Simulation summary

- intermetallic ZrTiMo [I4mm]: MACE-MPA-0 (machine-learned potential) volume of the unit cell 111.7 Å³, number of atoms in the cell 6
- famatinite (Cu$_3$SbS$_4$): PET-MAD-S 1.6 (machine-learned potential) volume of the unit cell (16 atoms) 309.7 Å³
- PbSnCl$_6$ (lead tin chloride) [R3]: PET-OMat-S+D3(BJ) (machine-learned potential) volume of the unit cell (hexagonal axes) 705.8 Å³, number of atoms in the cell 24
- MgZn$_2$Se$_3$ (magnesium zinc selenide) [P3m1]: MACE-MPA-0 (machine-learned potential) volume of the unit cell (6 atoms) 149.3 Å³, volume per atom 24.89 Å³
- HfTi$_2$MoN$_4$ (hafnium titanium molybdenum nitride) [P4/mmm]: MACE-MPA-0 (machine-learned potential) volume of the unit cell (Z = 1) 83.46 Å³, volume per atom 10.43 Å³
- LuCo$_3$B$_2$ (lutetium cobalt boride) [P6/mmm]: GGA-PBEsol volume of the unit cell 61.70 Å³, number of atoms in the cell 6
- Hf$_5$AlC$_2$ (hafnium aluminum carbide) [P$\bar{6}$m2]: vdW-DF2 volume of the unit cell 144.6 Å³, number of atoms in the cell 8, volume per atom 18.07 Å³
- CuSnSbS$_4$ [Pnma]: r2SCAN+rVV10 volume of the unit cell (Z = 4) 608.4 Å³